Calculated properties

crystal & space group & functional & result \\
\hline
AlSbO3 & R-3 & r²SCAN+SOC & magnitude of the valence-band spin splitting 0.00 meV; valence-band spin-splitting coefficient α 0.00 eV Å; conduction-electron spin splitting 0.00 meV; conduction band spin splitting parameter αc 0.00 eV Å \\
Li2SrO2 & P-3m1 & PBEsol+D3 & min. optical phonon freq. at Γ (imag. as negative) 209.0 cm^-1 \\
vanadyl phosphate & P4/n, no. 85 & r²SCAN+rVV10 & out-of-plane distance between a layer's outermost nuclei 5.79 Å; relaxation strain of the exfoliated layer -1.8 %; interlayer distance in the bulk crystal 4.24 Å; shortest interlayer contact distance d_min 2.67 Å \\
Ba2Zn(BO3)2 & R-3m & r2SCAN meta-GGA & effective mass of electrons 0.47 m0 \\